First-principles data

Formula	Symmetry	Method	Bulk modulus [GPa]
YTaPt2Sn2 intermetallic	Pmn21	DFT (r2SCAN)	133
Rh2AgZn9 intermetallic	P4/mmm	DFT (r2SCAN)	130